Simulation summary

BaCaZr2O6 in I4mm by HSE06 hybrid DFT -> volume of the unit cell (20 atoms) 289.6 Å³
AgIn3As2Te2 in P-4m2 by HSE06 hybrid DFT -> volume of the conventional unit cell (Z = 1) 249.5 Å³, volume per atom 31.19 Å³
TaWTiRu in F-43m by AM05 -> conventional cell volume (16 atoms) 244.4 Å³
Zr2HfO6 in Immm by DFT (PBEsol) -> conventional cell volume (Z = 2) 193.4 Å³
LuYO3 in P3m1 by DFT (PBE) -> conventional cell volume 66.94 Å³, number of atoms in the cell 5
HfTe in P4/nmm by r²SCAN+D4 -> conventional cell volume (4 atoms) 100.8 Å³
spinel MgGa2O4 by SevenNet-0 (machine-learned potential) -> conventional cell volume (56 atoms) 605.4 Å³
Sc2NiSi3 in Pmmn by r2SCAN meta-GGA -> unit cell volume 190.1 Å³, number of formula units Z 2
Pb5S2Se3 in R3m by DFT-LDA -> volume of the conventional unit cell (hexagonal axes) 1011 Å³, number of formula units Z 3
LiZrPdGa in F-43m by SOGGA -> unit cell volume 243.3 Å³, number of atoms in the cell 16
In2GaP3 in P3m1 by MACE-MPA-0 (machine-learned potential) -> unit cell volume 298.2 Å³, number of atoms in the cell 12, volume per atom 24.85 Å³
Ti3NiPd2Ge3 in Amm2 by r²SCAN+rVV10 -> volume of the conventional unit cell (18 atoms) 266.2 Å³
TaRuSb in F-43m by LDA+SOC -> conventional cell volume (Z = 4) 225.0 Å³
Mg5As2Te2 in P-3m1 by r²SCAN+rVV10 -> unit cell volume 209.2 Å³, number of formula units Z 1
NaLaZr2O6 in Cmmm by MACE-MPA-0 (machine-learned potential) -> cell volume 278.8 Å³, number of formula units Z 2, volume per atom 13.94 Å³
Mn7Co in Im-3m by r2SCAN meta-GGA -> cell volume 223.7 Å³, number of formula units Z 2
NbGaP in P-62m by DFT (PBEsol) -> volume of the unit cell 138.4 Å³, number of formula units Z 3
CaCN2 in P63/mmc by MACE-MPA-0 (machine-learned potential) -> conventional cell volume (Z = 2) 120.2 Å³
Cs2LiInCl6 in P-3m1 by r²SCAN+rVV10 -> volume of the conventional unit cell (Z = 1) 277.7 Å³
CdAl4As4S in Cm by PET-OMAD-S (machine-learned potential) -> conventional cell volume (Z = 2) 463.3 Å³, volume per atom 23.17 Å³
rock-salt KCl by SevenNet-0 (machine-learned potential) -> cell volume (Z = 4) 258.7 Å³
Ca2Au2Cu in Immm by AM05 (remark: doubtful: it relaxed to a cell whose proportions differ from the given one's by over 8%) -> unit cell volume (10 atoms) 219.5 Å³
In2Y2B3N7 in Imm2 by DFT (PBEsol) -> unit cell volume (Z = 2) 310.9 Å³
SrAu2AgAl2 in C2/m by PET-OMat-S (machine-learned potential) -> conventional cell volume 259.0 Å³, number of formula units Z 2
SrCd2S3 in Cmmm by WC -> conventional cell volume (12 atoms) 304.0 Å³, volume per atom 25.33 Å³
NiZnGa4 in I4/mcm by r2SCAN meta-GGA -> conventional cell volume (Z = 4) 366.0 Å³, volume per atom 15.25 Å³
WMn3Al4Si4 in C2 by r2SCAN meta-GGA -> unit-cell volume (24 atoms) 312.7 Å³
Cd4SnS5 in I4/mmm by AM05 -> unit cell volume (Z = 2) 411.3 Å³
Pd2Ga2Al in P-3m1 by r2SCAN meta-GGA -> unit cell volume (5 atoms) 80.08 Å³
Y5Ni2Te2 in Cmcm by r2SCAN meta-GGA -> unit cell volume 901.8 Å³, number of formula units Z 4
Sn2SiGe4C in Pm by DFT (PBEsol) -> cell volume V (8 atoms) 175.0 Å³, volume per atom 21.87 Å³
La3ScZn4 in P4/mmm by r2SCAN meta-GGA -> unit cell volume 194.0 Å³, number of formula units Z 1